DFT results

compound; symmetry; method; remark; magnetic moment [μB per formula unit]
cubic SnCoCuAg; F-43m; DFT-PBEsol; another spin order may be lower; 0.66